crystal; symmetry; method; result
Y5Rh4Ir; P4/mmm; r²SCAN; "cell volume (Z = 1) 199.4 Å³; volume per atom 19.94 Å³"
Pb3Ge3Si2; Pmm2; optPBE-vdW; volume of the unit cell (Z = 1) 240.5 Å³